Simulation summary

crystal & space group & case & theory & remark & result \\
\hline
Sr2RhSnO6 & P21/c & - & r2SCAN & - & distance to the convex hull 43 meV atom⁻¹; E_coh 5.06 eV atom⁻¹; density ρ 6.44 g cm⁻³; formation energy per atom including spin-orbit coupling -2.124 eV atom⁻¹ \\
Ni(111) on HfO2(210) (polar orthorhombic hafnia structure) & - & - & r²SCAN+rVV10 & - & interfacial separation 1.61 Å \\
Ge2B2O5 & P1 & - & r²SCAN shifted to the HSE06 gap & - & refractive index in the long-wavelength limit 1.90; high-frequency relative permittivity 3.63; refractive index n (λ = 589 nm) 1.95; birefringence in the long-wavelength limit 0.025; 589 nm birefringence 0.028; Abbe coefficient 28 \\
Ti2GeC & R-3m & - & LDA (VWN) & - & DOS within ~0.2 eV of E_F 0.557 states/eV per atom; mean Fermi velocity ⟨v_F⟩ 3.664 10⁵ m/s \\
interface between VZn3 and ZnTe(001) & - & - & r2SCAN & - & interfacial energy 0.99 J/m2 \\
CdBr2/PdSe2 vdW heterojunction & - & - & r²SCAN+rVV10 with HSE06 band edges & this method failed a lab check: barrier for holes & valence band offset of PdSe2 with respect to CdBr2 1.96 eV \\
G-La2Si2O7 & P21/c & - & r2SCAN & - & average phonon frequency of the La atoms 131 cm^-1; average phonon frequency of the Si atoms 596 cm^-1; average phonon frequency of the O atoms 464 cm^-1 \\
SnGeSeTe & P4mm & - & r2SCAN & - & CBM effective mass 0.23 m_e \\
BeMnCrO4 & P21/c & - & r²SCAN+U & - & shear elastic modulus 104 GPa; modulus of elasticity 264 GPa \\
BaLaFeNbO6 & I-4 & - & r²SCAN+U & - & average volume per atom 13.4 Å³ per atom \\
Mg5Sn2Ge2 & Cmce & - & r2SCAN & - & N(E_F) with SOC 0.17 per eV per atom \\
YSc7 & Immm & - & r2SCAN & - & principal EFG component V_zz at the Y site 6.07 ×10²¹ V/m²; yttrium electric field gradient (EFG) asymmetry parameter 0.51 \\
Mo2Ru6B & Fm-3m & - & r2SCAN & - & ΔE_f -0.09 eV atom⁻¹ \\
K2SiBr6 & I4/m & - & PBEsol & - & average volume per atom 29.4 Å³ per atom \\
Y2WMoGe2C & Cm & uniaxial [001] strain of -3% & MGGAC & - & theoretical bandgap energy 0.00 eV \\
cubic InSb(100) with a cubic YSe(100) overlayer & - & - & r²SCAN+rVV10 with HSE06 band edges & this method failed a lab check: a barrier's change between two metals on one substrate & electron Schottky barrier -0.10 eV; hole Schottky barrier 0.19 eV \\
Cu2InGaSe4 & I-42m & - & r2SCAN & - & NN Cu–Se separation 2.41 Å; NN Ga–Se separation 2.44 Å; NN In–Se separation 2.62 Å \\
Cs3NbSe4 & Pnma & calculated at 300 K & r²SCAN+rVV10 & - & frequency below which phonons contribute 50% of κ_L in 100 nm grains 25 cm^-1; frequency below which phonons contribute 90% of κ_L in 100 nm grains 71 cm^-1 \\
PtSbS & P213 & - & r2SCAN & - & unscreened plasma frequency 2.69 eV; rms electron group velocity at E_F 3.44 ×10⁵ m/s; ρ_0λ product 27.4 ×10⁻¹⁶ Ω m² \\
Sc6As2PTe3 & C2/m & - & r2SCAN & - & real permittivity ε′ at 633 nm 6.6; imaginary dielectric function ε_2(633 nm) 8.7 \\
InTa3Se6 & P63/mcm & - & r²SCAN+rVV10 & - & unscreened Drude plasma energy 2.73 eV; smallest principal value of unscreened ħω_p 1.89 eV; lowest plasmon frequency 0.97 eV; width of the transparency window above the plasmon 0.65 eV; total solar absorptance of an opaque surface 69 %; luminous transmittance of a 10 nm thick film 51 % \\
Sr6Y2Al4O15 & C2 & - & r2SCAN & - & maximum longitudinal piezoelectric coefficient e_33* 0.51 C m⁻²; max. longitudinal piezo coefficient d 4.0 pC/N; maximum shear piezoelectric response d_shear 6.8 pC/N; hydrostatic piezoelectric strain coefficient (magnitude) 2.6 pC/N; maximum longitudinal piezoelectric voltage coefficient g_33* 24.8 mV m/N; maximum k_t² 0.9 % \\
AgGe2As3 & Cc & - & r2SCAN & - & g(E_F) 0.052 per eV per atom \\
La4CuO7 & C2/m & - & r2SCAN & - & shear elastic modulus 55.1 GPa; modulus of elasticity 145 GPa; Poisson's ratio 0.31; density ρ 6.67 g cm⁻³; bulk modulus 123 GPa; universal anisotropy factor A_U 1.0 \\